Computed values

According to r2SCAN, Ni$_{2}$Co$_{2}$Ir [P4/n, #85] (2 + 2 superlattice) has a DOS near E$_{F}$ (about ±0.4 eV) of 0.986 states/eV per atom, a spin polarisation near the Fermi level of -51.13 % and a maximum atom-resolved spin moment of 1.924 Bohr magnetons. At the r²SCAN+SOC level, Pt$_{4}$TiZr$_{2}$Si$_{4}$ [Immm, #71] (+2.4% uniaxial strain along [010]) shows a DOS near E$_{F}$ (about ±0.4 eV) of 0.354 states/eV per atom.